r2SCAN meta-GGA run on Si2Se (space group Cmcm) finished: electron-phonon coupling strength calculated with r2SCAN for 0.05 added electrons per atom = 0.34, logarithmic average phonon frequency ω_log at a doping of 0.05 electrons per atom in r2SCAN = 17.4 meV, r2SCAN superconducting transition temperature from anisotropic theory with 0.05 added electrons per atom = 0.2 K, r2SCAN superconducting transition temperature at a doping of 0.05 electrons per atom = 0.2 K